Simulation summary

At the CHGNet 0.3.0 (machine-learned potential) level, rhombohedral antimony in R3̄m shows a cell volume (hexagonal axes) of 183.8 Å³ and a number of atoms in the cell of 6. According to HSE06, NbRuMo₄ in Cmm2 has a volume of the unit cell of 185.2 Å³ and a number of formula units Z of 2. According to rev-vdW-DF2, sodium peroxide in P6₃/mmc has a unit cell volume of 100.2 Å³ and a number of formula units Z of 2. According to r2SCAN, Zr₂Ti₃VC₆ in P4/mmm has a volume of the conventional unit cell of 132.2 Å³ and a number of formula units Z of 1.